Calculated properties

When Ra₃Si₄P₆ [P2₁/m, #11] is calculated with r2SCAN+rVV10, the Si 3p electron count per atom (filled states) is 2.5, the P 3p electron count per atom (filled states) is 4.2 and the P 3p-band center vs. VBM (occupied states) is -2.39 eV.
We ran r2SCAN+rVV10 on K₂Dy₂NpSe₆ [C2/m, #12] and found that its Se 4p electron count per atom (filled states) is 4.7 and its Se 4p-band center vs. VBM (occupied states) is -1.52 eV.
When BaCaRh₂In₄ [Amm2, #38] is calculated with r²SCAN, the Ba 5p electron count per atom (filled states) is 5.9, the occupied Ba 5p band center relative to the Fermi level is -13.42 eV, the Rh 4d electron count per atom (filled states) is 8.6, the occupied Rh 4d band center relative to the Fermi level is -1.98 eV, the In 5s electron count per atom (filled states) is 1.2 and the occupied In 5s band center relative to the Fermi level is -5.66 eV.
When HoPdGe [Pmmn, #59] is calculated with r²SCAN, the Ho 5d electron count per atom (filled states) is 2.1, the occupied Ho 5d band center relative to the Fermi level is -2.82 eV, the Pd 4d electron count per atom (filled states) is 9.2, the occupied Pd 4d band center relative to the Fermi level is -3.63 eV, the Ge 4s electron count per atom (filled states) is 1.3 and the occupied Ge 4s band center relative to the Fermi level is -9.01 eV.
We ran r²SCAN on PdAu6Zn [I4/mmm] and found that its Pd 4d electron count per atom (filled states) is 9.5, its occupied Pd 4d band center relative to the Fermi level is -2.55 eV, its Au 5d electron count per atom (filled states) is 9.8, its occupied Au 5d band center relative to the Fermi level is -4.37 eV, its Zn 3d electron count per atom (filled states) is 10 and its occupied Zn 3d band center relative to the Fermi level is -7.55 eV.
When Ca2Au4In3 [Cmce] is calculated with r²SCAN, the Au 5d electron count per atom (filled states) is 9.7, the occupied Au 5d band center relative to the Fermi level is -4.88 eV, the In 5s electron count per atom (filled states) is 1.4, the occupied In 5s band center relative to the Fermi level is -5.85 eV, the In 5p electron count per atom (filled states) is 2.6 and the occupied In 5p band center relative to the Fermi level is -3.21 eV.
When YNi₂GeP [I4mm, #107] is calculated with r²SCAN, the Ge 4p electron count per atom (filled states) is 3.1, the occupied Ge 4p band center relative to the Fermi level is -3.94 eV, the P 3p electron count per atom (filled states) is 3.8 and the occupied P 3p band center relative to the Fermi level is -4.94 eV.
We ran r²SCAN on TiNbSbO₆ [P-1, #2] and found that its Sb 5p electron count per atom (filled states) is 1.4, its Sb 5p-band center vs. VBM (occupied states) is -3.62 eV, its O 2p electron count per atom (filled states) is 4.9 and its O 2p-band center vs. VBM (occupied states) is -2.98 eV.
When U₂Cr₃₀P₁₉ [P-6, #174] is calculated with r²SCAN, the U 6d electron count per atom (filled states) is 3.0, the U 5f electron count per atom (filled states) is 3.0, the occupied U 5f band center relative to the Fermi level is -0.76 eV, the Cr 3d electron count per atom (filled states) is 5.2, the occupied Cr 3d band center relative to the Fermi level is -2.26 eV and the P 3p electron count per atom (filled states) is 3.7.
When ScZr11 [P6/mmm] is calculated with r²SCAN, the Sc 3d electron count per atom (filled states) is 1.7, the occupied Sc 3d band center relative to the Fermi level is -0.96 eV, the Zr 4d electron count per atom (filled states) is 3.1 and the occupied Zr 4d band center relative to the Fermi level is -1.43 eV.
When YMn₆Si₆ [P6/mmm, #191] is calculated with r²SCAN, the Y 4d electron count per atom (filled states) is 2.5, the occupied Y 4d band center relative to the Fermi level is -3.11 eV, the Mn 3d electron count per atom (filled states) is 5.9, the occupied Mn 3d band center relative to the Fermi level is -2.01 eV, the Si 3p electron count per atom (filled states) is 2.9 and the occupied Si 3p band center relative to the Fermi level is -3.59 eV.
We ran r²SCAN on Th₄PdPt₃ [Pmm2, #25] and found that its Pt 5d electron count per atom (filled states) is 8.7 and its occupied Pt 5d band center relative to the Fermi level is -4.06 eV.
When Y6C3Se2 [C2/m] is calculated with r²SCAN, the Y 4d electron count per atom (filled states) is 1.9, the C 2p electron count per atom (filled states) is 3.4, the occupied C 2p band center relative to the Fermi level is -1.96 eV, the Se 4p electron count per atom (filled states) is 4.7 and the occupied Se 4p band center relative to the Fermi level is -4.32 eV.
When calcium disilicide (CaSi₂) [P6₃mc, #186] is calculated with r²SCAN, the Si 3p electron count per atom (filled states) is 3.2 and the occupied Si 3p band center relative to the Fermi level is -3.80 eV.
When MgTaCo₂ [Fm-3m, #225] is calculated with r²SCAN, the Ta 5d electron count per atom (filled states) is 4.3, the occupied Ta 5d band center relative to the Fermi level is -2.81 eV, the Co 3d electron count per atom (filled states) is 7.9 and the occupied Co 3d band center relative to the Fermi level is -2.46 eV.
We ran r²SCAN on TiW [Pmmn, #59] and found that its Ti 3d electron count per atom (filled states) is 2.9, its occupied Ti 3d band center relative to the Fermi level is -1.29 eV, its W 5d electron count per atom (filled states) is 5.1 and its occupied W 5d band center relative to the Fermi level is -2.16 eV.
We ran r²SCAN on Ba3SrSb2O9 [P-1] and found that its O 2p electron count per atom (filled states) is 5.2 and its O 2p-band center vs. VBM (occupied states) is -1.49 eV.
We ran r²SCAN on SrAg₃In₃ [Pmmn, #59] and found that its Ag 4d electron count per atom (filled states) is 9.8, its occupied Ag 4d band center relative to the Fermi level is -5.17 eV, its In 5s electron count per atom (filled states) is 1.4, its occupied In 5s band center relative to the Fermi level is -5.44 eV, its In 5p electron count per atom (filled states) is 2.4 and its occupied In 5p band center relative to the Fermi level is -2.67 eV.
When Sc₃Zr₂Cu₃ [Immm, #71] is calculated with r²SCAN, the Sc 3d electron count per atom (filled states) is 1.9, the occupied Sc 3d band center relative to the Fermi level is -1.75 eV, the Zr 4d electron count per atom (filled states) is 3.3, the occupied Zr 4d band center relative to the Fermi level is -1.53 eV, the Cu 3d electron count per atom (filled states) is 9.7 and the occupied Cu 3d band center relative to the Fermi level is -3.31 eV.
We ran r²SCAN on Ca₂Ga₃Al₅ [P-4m2, #115] and found that its Ga 4s electron count per atom (filled states) is 1.1, its occupied Ga 4s band center relative to the Fermi level is -7.14 eV, its Ga 4p electron count per atom (filled states) is 2.5, its occupied Ga 4p band center relative to the Fermi level is -3.59 eV, its Al 3p electron count per atom (filled states) is 2.3 and its occupied Al 3p band center relative to the Fermi level is -3.62 eV.
When KGaUCl₆ [P-31c, #163] is calculated with r2SCAN+U, the U 5f electron count per atom (filled states) is 2.7, the U 5f-band center vs. VBM (occupied states) is -0.94 eV, the Cl 3p electron count per atom (filled states) is 5.4 and the Cl 3p-band center vs. VBM (occupied states) is -2.63 eV.
We ran r²SCAN on NaCrAsO [Pmma, #51] and found that its O 2p electron count per atom (filled states) is 5.0 and its occupied O 2p band center relative to the Fermi level is -4.31 eV.
We ran r²SCAN on RbLaF₄ [Pnma, #62] and found that its F 2p electron count per atom (filled states) is 5.6 and its F 2p-band center vs. VBM (occupied states) is -1.01 eV.
We ran r²SCAN on Ca₂Pt₂Sn [C2/c, #15] and found that its Pt 5d electron count per atom (filled states) is 9.3, its occupied Pt 5d band center relative to the Fermi level is -3.37 eV, its Sn 5s electron count per atom (filled states) is 1.6, its occupied Sn 5s band center relative to the Fermi level is -7.78 eV, its Sn 5p electron count per atom (filled states) is 3.3 and its occupied Sn 5p band center relative to the Fermi level is -3.11 eV.
We ran r²SCAN on V₅WCr₆ [Cmmm, #65] and found that its V 3d electron count per atom (filled states) is 3.9, its occupied V 3d band center relative to the Fermi level is -1.57 eV, its W 5d electron count per atom (filled states) is 5.0, its occupied W 5d band center relative to the Fermi level is -2.57 eV, its Cr 3d electron count per atom (filled states) is 5.2 and its occupied Cr 3d band center relative to the Fermi level is -1.64 eV.
We ran r²SCAN on LaRh6Ge4 [P-6m2] and found that its Ge 4s electron count per atom (filled states) is 1.3, its occupied Ge 4s band center relative to the Fermi level is -9.38 eV, its Ge 4p electron count per atom (filled states) is 2.6 and its occupied Ge 4p band center relative to the Fermi level is -4.06 eV.
We ran r²SCAN on MgHfIrCu [F-43m] and found that its Hf 5d electron count per atom (filled states) is 3.3, its occupied Hf 5d band center relative to the Fermi level is -2.92 eV, its Ir 5d electron count per atom (filled states) is 8.2, its occupied Ir 5d band center relative to the Fermi level is -3.04 eV, its Cu 3d electron count per atom (filled states) is 9.7 and its occupied Cu 3d band center relative to the Fermi level is -3.49 eV.
When Nb₆NiGa₂ [P-62m, #189] is calculated with r²SCAN, the Nb 4d electron count per atom (filled states) is 4.2, the occupied Nb 4d band center relative to the Fermi level is -1.95 eV, the Ni 3d electron count per atom (filled states) is 8.6, the occupied Ni 3d band center relative to the Fermi level is -3.03 eV, the Ga 4s electron count per atom (filled states) is 1.1 and the occupied Ga 4s band center relative to the Fermi level is -6.90 eV.
We ran r2SCAN+rVV10 on Y₆Bi₂Sb₃Te [C2/m, #12] and found that its Y 4d electron count per atom (filled states) is 2.0, its Bi 6s electron count per atom (filled states) is 1.6, its occupied Bi 6s band center relative to the Fermi level is -11.18 eV, its Bi 6p electron count per atom (filled states) is 3.9, its occupied Bi 6p band center relative to the Fermi level is -2.56 eV and its Sb 5s electron count per atom (filled states) is 1.5.
When Ba₃Ag₂Zn₄ [C2/m, #12] is calculated with r²SCAN, the Ba 5p electron count per atom (filled states) is 6.0, the occupied Ba 5p band center relative to the Fermi level is -14.06 eV, the Ag 4d electron count per atom (filled states) is 9.9, the occupied Ag 4d band center relative to the Fermi level is -5.03 eV, the Zn 3d electron count per atom (filled states) is 10 and the occupied Zn 3d band center relative to the Fermi level is -7.45 eV.
When Mn₂Rh [Cmcm, #63] is calculated with r²SCAN, the Mn 3d electron count per atom (filled states) is 5.5, the occupied Mn 3d band center relative to the Fermi level is -3.24 eV, the Rh 4d electron count per atom (filled states) is 8.5 and the occupied Rh 4d band center relative to the Fermi level is -2.67 eV.
We ran r²SCAN on Cr2AsSe [P-6m2] and found that its Cr 3d electron count per atom (filled states) is 4.9, its occupied Cr 3d band center relative to the Fermi level is -2.40 eV, its As 4s electron count per atom (filled states) is 1.6, its occupied As 4s band center relative to the Fermi level is -11.44 eV, its As 4p electron count per atom (filled states) is 3.9 and its occupied As 4p band center relative to the Fermi level is -3.41 eV.